Task: estimate the DFT (r2SCAN) result for La2Ir2Si (space group C2/c).
Answer: small-sphere absorption in water over the 400–700 nm range 12 μm²/μm³ and small-sphere absorption in water over the 700–1350 nm range 4.9 μm²/μm³

Task: estimate the r²SCAN+rVV10 with HSE06 band edges result for the CdS(110) [F4̄3m]/Sb₂Se₃(100) [Pnma] heterointerface.
Answer: valence band offset E_v(film) − E_v(substrate) -0.58 eV and conduction band offset E_c(film) − E_c(substrate) 0.19 eV
Measurements on the interface of CdS with Sb2Se3 find a conduction band offset of 0.01 eV (Sb2Se3's edge is the higher, film, from valence band offset and separately derived band gaps, HAXPES Kraut method).

Q: What does DFT (r2SCAN) give for Y5Pt2Au2 (space group Cmce)?
A: The average partial charge on yttrium by Bader partitioning is 1.68 e, the average partial charge on platinum by Bader partitioning is -2.17 e and the average partial charge on gold by Bader partitioning is -2.04 e.

Q: What does r²SCAN+rVV10 with HSE06 band edges give for the Ba₄As₂O(001) [I4/mmm]/AlGaAs₂(001) [P4̄m2] [zincblende (100)] heterointerface?
A: The valence band offset E_v(film) − E_v(substrate) is 0.20 eV and the conduction band offset E_c(film) − E_c(substrate) is -0.42 eV.

Task: estimate the r²SCAN+D3(BJ)-ATM result for Sb1 Si1 Ti1 (space group P4/nmm).
Answer: average volume per atom 17.7 Å³/atom

Task: estimate the r²SCAN with HSE06 band edges result for N on O's site in CsSm(CO3)2 (space group C2/c) (site 8f at 0.09 0.38 0.1).
Answer: zero-phonon line for electron capture in charge state 0 3.31 eV, Franck-Condon shift d_FC for capture of an electron by a center of charge 0 1.47 eV, mean phonon energy ħω for electron capture at q = 0 78 meV, photoluminescence peak energy for radiative recombination of a conduction-band electron with the defect in charge state 0 1.84 eV and photoluminescence linewidth at room temperature for recombination of a conduction-band electron with the defect in charge state 0 0.84 eV

Q: What does DFT (r2SCAN) give for CuAu-ordered GaAlAs₂ ((100) plane strained biaxially by -1.5%) (remark: without LO-TO splitting)?
A: The top zone-centre optical mode is 383 1/cm.

Task: estimate the DFT (r2SCAN) result for the (001) face of P2 Pd1 (space group C2/c) (half a layer of Pd termination above P).
Answer: empty surface state depth below E_C 0.40 eV and directionally averaged tensile surface stress 1.0 N/m

Task: estimate the r²SCAN+U+rVV10 result for Br12 Mn5 Pb1 (space group C2/m).
Answer: magnetization 0.11 T

Q: What does MVS give for Nb_Si (6-fold site) in gamma-Si₃N₄ (space group Fd3̄m) (16.7% Nb substitution)?
A: The M_tot per cell is 0.987 Bohr magnetons and the largest local spin magnetic moment μ_spin is 0.709 Bohr magnetons.

Task: estimate the r²SCAN+rVV10 result for Ag2CdSiTe3S (space group Cm).
Answer: m_e* (9° from a*) 0.13 m_0, m_e* along b 0.14 m_0 and electron effective mass in a direction tilted 9 degrees from the c axis 0.18 m_0

Task: estimate the r²SCAN+rVV10 result for In1 Te1 (space group P6̄m2).
Answer: elastic constant C11 56.6 GPa, elastic constant C12 18.8 GPa, elastic constant C13 10.8 GPa, elastic constant C33 27.8 GPa and elastic constant C44 9.3 GPa

Task: estimate the DFT (r2SCAN) result for As2 Ca1 La1 Pd5 (space group P4/mmm).
Answer: average volume per atom 18.5 Å³/atom

Task: estimate the DD-RSH-CAM with spin-orbit coupling result for Nb1 O5 P1 (space group C2/c).
Answer: computed band gap 5.45 eV

Q: What does DFT (PBEsol) give for Cl2 H1 In1 (space group R3̄m)?
A: The enthalpy of formation is -0.64 eV atom⁻¹.

Task: estimate the DFT (r2SCAN) result for Cu1 Mg3 Rh2 (space group P4/mmm).
Answer: unscreened plasma energy of the conduction electrons 5.36 eV, smallest principal Drude plasma energy ħω_p 5.20 eV, first (lowest) plasmon energy 14.89 eV, negative of the ratio of the real to the imaginary part of the permittivity at 633 nm 0.65, solar absorptivity of the opaque material 32 % and visible transmittance T_vis at a film thickness of 10 nm 29 %